Mg2NbIr in F-43m, cubic / PBEsol (remark: without LO-TO splitting) / maximum zone-center phonon frequency (no LO-TO splitting): 347 cm-1
CaScZn4 in Pmmm, orthorhombic, +1% biaxial strain in the (001) plane / r2SCAN (remark: without LO-TO splitting) / maximum zone-center phonon frequency (no LO-TO splitting): 226 cm-1
Ba2CoAgC in P4/mmm, tetragonal, at 6 GPa / MACE-MPA-0 (machine-learned potential) (remark: without LO-TO splitting) / maximum zone-center phonon frequency (no LO-TO splitting): 723 cm-1
Sc6SbAs3Se2 in C2, monoclinic / PBEsol (remark: without LO-TO splitting) / maximum zone-center phonon frequency (no LO-TO splitting): 276 cm-1